{"formula": "SrAgGe", "sg": "P-6m2", "xc": "r²SCAN", "closest Ag–Ge contact distance [Å]": 2.68, "closest Sr–Ge contact distance [Å]": 3.34}
{"formula": "RuGe", "sg": "Pm-3m", "xc": "r²SCAN", "closest Ru–Ge contact distance [Å]": 2.61}
{"formula": "olivine-type Mg2SiS4", "sg": "Pnma", "xc": "r²SCAN", "closest Si–S contact distance [Å]": 2.11, "closest Mg–S contact distance [Å]": 2.56}
{"formula": "La5Ni2Si", "sg": "I4/mcm", "xc": "r²SCAN", "nearest-neighbour spacing d(Ni–Ni) [Å]": 2.74, "closest La–Ni contact distance [Å]": 2.96, "closest La–Si contact distance [Å]": 3.31}
{"formula": "Ca2P", "sg": "I4/mmm", "xc": "r2SCAN+rVV10", "closest Ca–P contact distance [Å]": 2.87}
{"formula": "LaTh3As4", "sg": "Cmmm", "xc": "r2SCAN+rVV10", "closest Th–As contact distance [Å]": 2.98, "closest La–As contact distance [Å]": 3.04}
{"formula": "Rb3LaSc2Te6", "sg": "C2/m", "xc": "r2SCAN+rVV10", "closest Sc–Te contact distance [Å]": 2.98, "closest La–Te contact distance [Å]": 3.19, "closest Rb–Te contact distance [Å]": 3.51}
{"formula": "La2Y3Sn4", "sg": "P21/c", "xc": "r²SCAN", "closest Y–Sn contact distance [Å]": 3.07, "closest La–Sn contact distance [Å]": 3.24}
{"formula": "FeNi2Ir", "sg": "P4/mmm", "xc": "r²SCAN", "closest Fe–Ir contact distance [Å]": 2.55, "nearest-neighbour spacing d(Ni–Ni) [Å]": 2.55}
{"formula": "YCdInS4", "sg": "Imma", "xc": "r²SCAN", "closest Cd–S contact distance [Å]": 2.53, "closest In–S contact distance [Å]": 2.65, "closest Y–S contact distance [Å]": 2.71}
{"formula": "TlReCl6", "sg": "R-3", "xc": "r2SCAN+rVV10", "closest Re–Cl contact distance [Å]": 2.31, "closest Tl–Cl contact distance [Å]": 3.33}
{"formula": "double perovskite Ba2ScTaO6", "sg": "Fm-3m", "xc": "r²SCAN", "closest Ta–O contact distance [Å]": 2.00, "closest Sc–O contact distance [Å]": 2.12, "closest Ba–O contact distance [Å]": 2.91}